DFT results

HgLuNaF<sub>6</sub> in P-62c; PBE0; atomic volume 12.1 A^3/atom
Al<sub>2</sub>InP<sub>3</sub> in Imm2; PBEsol; lowest q = 0 optical phonon frequency ν<sub>opt</sub> (minus sign if imaginary) 87.23 cm⁻¹; isotropic average of the lattice thermal conductivity tensor at 300 K 29.17 W/(m·K); average κ<sub>L</sub> at 300 K (isotopically pure) 29.23 W/(m·K)